{"formula": "Pd5InP", "sg": "P4/mmm", "xc": "r²SCAN", "unit cell volume (Z = 1) [Å³]": 108.5}
{"formula": "rock-salt AgF", "sg": "Fm-3m", "xc": "PET-OMat-S (machine-learned potential)", "cell volume [Å³]": 126.5, "number of formula units Z": 4}